AgBr5MgTl2 in Cmc2_1 by r2SCAN+rVV10 => distance to the convex hull 35 meV/atom, crystal binding energy relative to isolated atoms 2.97 eV per atom, crystallographic density D_x 5.96 g/cm3, energy of formation including the spin-orbit interaction -1.028 eV per atom
Cr4S8Sn in F-43m by TM => density of states within about 0.4 eV of the Fermi energy 0.542 states/eV per atom, electron spin polarization in an energy window around E_F -27.68 %, largest on-site spin moment 1.115 μB
Fe2Ni3Zn in Cmmm by r²SCAN => V/N 11.5 Å³ per atom
AgRbSe4 in P2_12_12_1, chlorine incorporated on the selenium sublattice, 4a site at (0.19, 0.86, 0.1) by r2SCAN+rVV10 with HSE06 band edges => ZPL (e⁻ capture at q = 0) 1.01 eV, lattice relaxation energy for electron capture by the 0 charge state 0.57 eV, mean phonon energy ħω for electron capture at q = 0 8 meV, lower bound on the Huang–Rhys factor S for electron capture in charge state 0 68.8, classical energy barrier to non-radiative electron capture by the defect in charge state 0 0.08 eV, peak emission energy E_em for electron capture at charge 0 (if radiative) 0.44 eV
AuNiSn4 in P4/mmm by optB88-vdW => density of states within about 0.4 eV of the Fermi energy 0.475 states/eV per atom
MgRuSn in I4mm by r²SCAN => ⟨V_Bader⟩(Mg) 5.5 Å3, ⟨V_Bader⟩(Ru) 23.8 Å3, ⟨V_Bader⟩(Sn) 22.1 Å3
Ag2Se2O7 in P-1 by r²SCAN => Pugh ratio (K/G) 3.23, longitudinal elastic wave velocity (v_l) 3.15 km s⁻¹, S-wave velocity V_S 1.48 km s⁻¹, v_m 1.66 km s⁻¹, Debye temperature θ_D 204 K, minimum lattice thermal conductivity κ_min 0.58 W/(m·K)
AlPS3Se in P1 by r²SCAN => V/N 23.8 Å³ per atom
TlPuCl6 in R-3 by r2SCAN+rVV10 => distance to the convex hull 102 meV/atom, crystal binding energy relative to isolated atoms 3.38 eV per atom, crystallographic density D_x 4.50 g/cm3, energy of formation including the spin-orbit interaction -1.651 eV per atom
Mg2NiRh in Fm-3m by r²SCAN => 3d-projected local density of states at the Fermi level per eV per nickel atom 0.65, 4d-projected local density of states at the Fermi level per eV per rhodium atom 0.51
GeHf2O8Zr in I-42m, neutral vacancy on the oxygen sublattice (3-fold site), 24-atom simulation cell by r²SCAN => average displacement of first-nearest-neighbor atoms away from the defect site -0.042 Å, largest displacement of a host atom 0.137 Å
Ge3LaN5 in P2_12_12_1 by r²SCAN => distance to the convex hull 0.0 meV/atom, crystal binding energy relative to isolated atoms 4.96 eV per atom, crystallographic density D_x 5.84 g/cm3
O40Sn3Ti16W in P1 by r²SCAN => compression modulus 205 GPa
CdCrO4 in Cmcm by r²SCAN => ΔE(VB1–VB2) 0.09 eV
P-3m1 SrZn2P2(0001) on Fddd RuGa2(001) by r2SCAN+rVV10 => work of separation W_sep 1.45 J m⁻², smallest cross-interface atomic separation 2.48 Å, interfacial dipole energy -0.18 eV
post-titanite CaGe2O5 by r²SCAN => pressure shift rate of the highest-frequency vibrational mode 7.2 cm-1/GPa, Grüneisen parameter of the highest-frequency mode 1.47, lowest Grüneisen parameter among modes from 50 cm-1 upward 0.4, bulk modulus 162 GPa
Ga2STi6 in Fm-3m by HSE => V/N 16.6 Å³ per atom
C3N6Nd2 in C2/m by r2SCAN+rVV10 (remark: 4f levels left out) => computed VBM–CBM gap 2.74 eV
Lu2O7Pb2 in Fd-3m by r²SCAN => formation energy -2.25 eV per atom
N2TiZn in I-42d, carbon incorporated on the nitrogen sublattice, on 1 of 16 sublattice sites by vdW-DF2 (remark: doubtful: it includes the strain energy of another functional's geometry) => substitutional energy 3.71 eV
BiNSc4Sn in Cmcm by r²SCAN => shear modulus 45.7 GPa, Young's modulus 116 GPa, Poisson's ratio ν 0.27, crystallographic density D_x 5.97 g/cm3, bulk modulus of elasticity 86.1 GPa, universal anisotropy index (5G_V/G_R + K_V/K_R − 6) 1.1
AlCo4 in I4/m by r²SCAN => compression modulus 183 GPa
SrMnIrO6 in P312, at 300 K by r2SCAN+U => v_median of heat carriers along the axis of smallest κ 1.6 km s⁻¹, median lifetime of heat-carrying phonons along the direction of lowest thermal conductivity 13 ps
BaAu2BiSb in P4/nmm by r2SCAN+rVV10 => D(E_F) 0.39 per eV per atom
Cr3O6Ru in C2 by r²SCAN => magnetic moment per atom 0.00 μB/atom
A-site-ordered perovskite Cu3Fe4O12Tb by r2SCAN+U => lattice vibrational free energy at 50 K 67 meV/atom, lattice vibrational free energy at 100 K 66 meV/atom, lattice vibrational free energy at 200 K 58 meV/atom, lattice vibrational free energy at 298 K 43 meV/atom, lattice vibrational free energy at 600 K -39 meV/atom, lattice vibrational free energy at 1000 K -203 meV/atom
MgZn2-type Au2K by r2SCAN, harmonic => one-dimensional root-mean-square displacement of gold at 298 K from r2SCAN 0.109 Å
WMoSe4 in P-6m2, F on Se's site, site 2i at 2/3 1/3 0.37 by HSE => (+1/0) CTL above the VBM 0.42 eV, (+1/0) CTL below the CBM 1.00 eV
NiPdS4 in C2/c by r2SCAN+rVV10 => lightness (L*) 63, CIELAB a* 3, b* -5, colour coordinate C* (CIELAB) 6
ordered Cd0.2Zn0.8Se in R3m by r²SCAN => pressure shift rate of the highest-frequency vibrational mode 4.7 cm-1/GPa, Grüneisen parameter of the highest-frequency mode 1.20, lowest Grüneisen parameter among modes from 50 cm-1 upward -1.1, bulk modulus 61 GPa
amorphous Se78Te14Si8 by r2SCAN+rVV10 (remark: a learned potential made the glass) => harmonic specific heat at 500 K 0.299 kJ/(kg K), harmonic specific heat at 600 K 0.301 kJ/(kg K)
melilite-type Ca2O7Si2Zn, electron carriers by r2SCAN with spin–orbit coupling => Seebeck coefficient (1e+18 cm⁻³ doping, 900 K) -543 μV/K, Seebeck coefficient (1e+19 cm⁻³ doping, 900 K) -347 μV/K, Seebeck coefficient (1e+20 cm⁻³ doping, 900 K) -163 μV/K